We ran r²SCAN on a random substitutional alloy of Sn0.381Ge0.619O2 (P4_2/mnm, tetragonal) and found that its mean nearest neighbour distances (Sn–O) is 2.04 Å and its mean nearest neighbour distances (Ge–O) is 1.91 Å.
When a random substitutional alloy of Ge0.933Ru0.067Te (R3m, rhombohedral) is calculated with r2SCAN+rVV10, the mean nearest neighbour distances (Ge–Te) is 3.01 Å and the mean nearest neighbour distances (Ru–Te) is 2.75 Å.
We ran r2SCAN+rVV10 on a random substitutional alloy of (As0.9585Ni0.0415)2Se3 (P2_1/c, monoclinic) and found that its mean nearest neighbour distances (As–Se) is 2.43 Å and its mean nearest neighbour distances (Ni–Se) is 2.35 Å.
We ran r²SCAN on a random alloy of Gd0.75Bi0.25VO4 (I41/amd) and found that its mean nearest neighbour distances (Gd–O) is 2.41 Å and its mean nearest neighbour distances (Bi–O) is 2.44 Å.